Calculated properties

Na₂PtF₆ [P321, no. 150], 300 K by r2SCAN → lattice thermal conductivity (κl) along [100] 1.0 W/m·K, κL,b 1.0 W/m·K, lattice thermal conductivity along the c axis 0.89 W/m·K
CaNiCoF6 [P42nm], at 300 K by r²SCAN+U → lattice thermal conductivity 4.0 W/m·K, isotope-pure lattice thermal conductivity (LTC) 4.1 W/m·K, κ_lat (grain size 100 nm) 3.4 W/m·K, phonon thermal diffusivity 1.4 mm²/s, constant-volume volumetric heat capacity ρc_v 2.79 MJ/(m³ K), specific-heat-weighted anharmonic phonon linewidth in percent of frequency 3.5